r2SCAN+U predicts that SrZnFe(PO4)2 in P-1 has a stiffness matrix element C45 of -1.2 GPa, a stiffness matrix element C46 of -1.9 GPa and a stiffness matrix element C56 of -6.5 GPa.
DFT (r2SCAN) predicts that TaV2Sb in Ama2 has a stiffness matrix element C11 of 376 GPa, a stiffness matrix element C12 of 94.3 GPa, a stiffness matrix element C13 of 91.4 GPa, a stiffness matrix element C22 of 271 GPa, a stiffness matrix element C23 of 154 GPa and a stiffness matrix element C33 of 275 GPa.
DFT (r2SCAN) gives Ni3VSe2S2 in Cmm2 a stiffness matrix element C11 of 73.8 GPa, a stiffness matrix element C12 of 41.8 GPa, a stiffness matrix element C13 of 21.3 GPa, a stiffness matrix element C22 of 88.5 GPa, a stiffness matrix element C23 of 26.0 GPa and a stiffness matrix element C33 of 96.0 GPa.
DFT (r2SCAN) gives HoAl3(BO3)4 in R32 a stiffness matrix element C11 of 423 GPa, a stiffness matrix element C12 of 214 GPa, a stiffness matrix element C13 of 99.1 GPa, a stiffness matrix element C33 of 280 GPa, a stiffness matrix element C44 of 75.7 GPa and a stiffness matrix element C14 of 25.7 GPa.
DFT (r2SCAN) predicts that BiTeO4 in Cc has a stiffness matrix element C46 of -0.2 GPa.
DFT (r2SCAN) predicts that NbV2Au2 in I4/mmm has a stiffness matrix element C11 of 185 GPa, a stiffness matrix element C12 of 124 GPa, a stiffness matrix element C13 of 120 GPa, a stiffness matrix element C33 of 225 GPa, a stiffness matrix element C44 of 74.9 GPa and a stiffness matrix element C66 of 89.5 GPa.
DFT (r2SCAN) gives LaMg7Zn5 in Imm2 a stiffness matrix element C44 of 40.9 GPa, a stiffness matrix element C55 of 40.0 GPa and a stiffness matrix element C66 of 37.0 GPa.
DFT (r2SCAN) gives TiPd6Zn5 in P2/m a stiffness matrix element C46 of 19.2 GPa.
r2SCAN+U gives Mg2MnTaO6 in P1 a stiffness matrix element C24 of 32.1 GPa, a stiffness matrix element C25 of -6.9 GPa, a stiffness matrix element C26 of 1.3 GPa, a stiffness matrix element C34 of 26.7 GPa, a stiffness matrix element C35 of -10.4 GPa and a stiffness matrix element C36 of -1.2 GPa.
DFT (r2SCAN) gives Ba2Gd(BO3)2Cl in P21/m a stiffness matrix element C44 of 25.9 GPa, a stiffness matrix element C55 of 25.7 GPa, a stiffness matrix element C66 of 39.6 GPa, a stiffness matrix element C15 of -14.9 GPa, a stiffness matrix element C25 of -8.8 GPa and a stiffness matrix element C35 of -7.8 GPa.
r2SCAN+rVV10 predicts that Ba2BiMgS5 in Cmc21 has a stiffness matrix element C44 of 18.8 GPa, a stiffness matrix element C55 of 27.6 GPa and a stiffness matrix element C66 of 25.1 GPa.
DFT (r2SCAN) gives Ta2Cr3Fe in R-3m a stiffness matrix element C11 of 349 GPa, a stiffness matrix element C12 of 201 GPa, a stiffness matrix element C13 of 151 GPa, a stiffness matrix element C33 of 384 GPa, a stiffness matrix element C44 of 92.1 GPa and a stiffness matrix element C14 of 2.0 GPa.
DFT (r2SCAN) gives Ti2CuSi2 in C2/m a stiffness matrix element C46 of 0.5 GPa.
DFT (r2SCAN) gives SrRh2InGe in P4/nmm a stiffness matrix element C11 of 155 GPa, a stiffness matrix element C12 of 73.8 GPa, a stiffness matrix element C13 of 91.8 GPa, a stiffness matrix element C33 of 157 GPa, a stiffness matrix element C44 of 41.6 GPa and a stiffness matrix element C66 of 50.8 GPa.
r2SCAN+U+rVV10 predicts that Mo(SO4)2 in P-1 has a stiffness matrix element C24 of -0.6 GPa, a stiffness matrix element C25 of 0.1 GPa, a stiffness matrix element C26 of 3.4 GPa, a stiffness matrix element C34 of 1.9 GPa, a stiffness matrix element C35 of 2.3 GPa and a stiffness matrix element C36 of 0.2 GPa.
r2SCAN+rVV10 gives BaCaMgTe3 in Cmcm (remark: elastically unstable) a stiffness matrix element C11 of 66.4 GPa, a stiffness matrix element C12 of 24.9 GPa, a stiffness matrix element C13 of 16.4 GPa, a stiffness matrix element C22 of 50.7 GPa, a stiffness matrix element C23 of 13.1 GPa and a stiffness matrix element C33 of 48.7 GPa.
r2SCAN+U predicts that Sr2NiPdO5 in Cmc21 has a stiffness matrix element C44 of 55.3 GPa, a stiffness matrix element C55 of 36.1 GPa and a stiffness matrix element C66 of 47.1 GPa.
DFT (r2SCAN) predicts that La2FeN3 in Immm has a stiffness matrix element C44 of 93.5 GPa, a stiffness matrix element C55 of 76.1 GPa and a stiffness matrix element C66 of 83.0 GPa.
DFT (r2SCAN) predicts that LaNb2O6 in C2/m has a stiffness matrix element C46 of 23.6 GPa.
DFT (r2SCAN) gives UFe2Si2 in I4/mmm a stiffness matrix element C11 of 156 GPa, a stiffness matrix element C12 of 146 GPa, a stiffness matrix element C13 of 85.1 GPa, a stiffness matrix element C33 of 174 GPa, a stiffness matrix element C44 of 63.8 GPa and a stiffness matrix element C66 of 85.5 GPa.
r2SCAN+U gives Ni2Rh3O8 in C2/m a stiffness matrix element C46 of -2.7 GPa.
DFT (r2SCAN) gives CuGa3P2Se2 in P-4m2 a stiffness matrix element C11 of 146 GPa, a stiffness matrix element C12 of 31.2 GPa, a stiffness matrix element C13 of 58.9 GPa, a stiffness matrix element C33 of 116 GPa, a stiffness matrix element C44 of 53.4 GPa and a stiffness matrix element C66 of 29.0 GPa.
r2SCAN+U gives BiMnWO6 in Cc a stiffness matrix element C11 of 230 GPa, a stiffness matrix element C12 of 80.6 GPa, a stiffness matrix element C13 of 53.0 GPa, a stiffness matrix element C22 of 181 GPa, a stiffness matrix element C23 of 36.0 GPa and a stiffness matrix element C33 of 82.3 GPa.
DFT (r2SCAN) gives vaterite CaCO3 in C2/c a stiffness matrix element C46 of 1.3 GPa.
r2SCAN+U+rVV10 gives C2H8N2O7V2Zn2 in P21 a stiffness matrix element C11 of 58.4 GPa, a stiffness matrix element C12 of 38.0 GPa, a stiffness matrix element C13 of 39.3 GPa, a stiffness matrix element C22 of 92.9 GPa, a stiffness matrix element C23 of 27.7 GPa and a stiffness matrix element C33 of 84.5 GPa.
DFT (r2SCAN) predicts that CaIrInSn in Cmc21 has a stiffness matrix element C44 of 42.3 GPa, a stiffness matrix element C55 of 70.4 GPa and a stiffness matrix element C66 of 33.0 GPa.
DFT (r2SCAN) predicts that anti-B-sesquioxide-type Mg3N2 in C2/m has a stiffness matrix element C44 of 36.1 GPa, a stiffness matrix element C55 of 79.8 GPa, a stiffness matrix element C66 of 125 GPa, a stiffness matrix element C15 of 5.4 GPa, a stiffness matrix element C25 of 9.1 GPa and a stiffness matrix element C35 of -4.8 GPa.
r2SCAN+rVV10 gives C9H13N5S2 in P-1 a stiffness matrix element C45 of 1.6 GPa, a stiffness matrix element C46 of 2.6 GPa and a stiffness matrix element C56 of 0.5 GPa.
DFT (r2SCAN) gives LaCoGa in C2/m a stiffness matrix element C44 of 44.7 GPa, a stiffness matrix element C55 of 23.6 GPa, a stiffness matrix element C66 of 61.8 GPa, a stiffness matrix element C15 of 3.7 GPa and a stiffness matrix element C35 of -33.1 GPa.
DFT (r2SCAN) predicts that Zr2NiAs in P21/m has a stiffness matrix element C11 of 283 GPa, a stiffness matrix element C12 of 98.6 GPa, a stiffness matrix element C13 of 90.4 GPa, a stiffness matrix element C22 of 252 GPa, a stiffness matrix element C23 of 114 GPa and a stiffness matrix element C33 of 225 GPa.
r2SCAN+rVV10 predicts that C20H17ClN2O4 in P1 has a stiffness matrix element C11 of 17.0 GPa, a stiffness matrix element C12 of 11.8 GPa, a stiffness matrix element C13 of 12.3 GPa, a stiffness matrix element C22 of 28.6 GPa, a stiffness matrix element C23 of 15.2 GPa and a stiffness matrix element C33 of 21.4 GPa.
DFT (r2SCAN) predicts that Sr2Ca3Ga2 in C2/m has a stiffness matrix element C11 of 30.4 GPa, a stiffness matrix element C12 of 18.1 GPa, a stiffness matrix element C13 of 18.8 GPa, a stiffness matrix element C22 of 34.4 GPa, a stiffness matrix element C23 of 11.9 GPa and a stiffness matrix element C33 of 40.4 GPa.